First-principles data

Within r2SCAN with HSE06 band edges, the N_O defect in orthorhombic strontium tin oxide in Pnma (Wyckoff position 8d at (0.22, 0.54, 0.72), chemical potential limit that minimizes the defect formation energy) is found to have a formation energy in the +1 charge state with the Fermi level at the valence band maximum of 1.59 eV, a formation energy in the 0 charge state with the Fermi level at the valence band maximum of 2.96 eV and a formation energy in the -1 charge state with the Fermi level at the valence band maximum of 5.39 eV.